At the r²SCAN+rVV10 level, NiPd2Te6 (P-3m1) shows a V/N of 23.9 Å³ per atom.